Task: estimate the r2SCAN result for KBe4SbO7 in P63mc.
Answer: mean Bader charge (K) 0.82 e, mean Bader charge (Be) 1.76 e, mean Bader charge (Sb) 3.11 e and mean Bader charge (O) -1.57 e

Task: estimate the r2SCAN result for ScHfZrIn in P4/nmm.
Answer: mean Bader charge (Sc) 1.08 e, mean Bader charge (Hf) 0.36 e, mean Bader charge (Zr) 0.09 e and mean Bader charge (In) -1.52 e

Task: estimate the r2SCAN+rVV10 result for H2I3 in Fdd2.
Answer: mean Bader charge (H) -0.01 e and mean Bader charge (I) 0.00 e

Q: What does r2SCAN give for Y3Pd2In in P4/mmm?
A: The mean Bader charge (Y) is 1.59 e, the mean Bader charge (Pd) is -1.72 e and the mean Bader charge (In) is -1.34 e.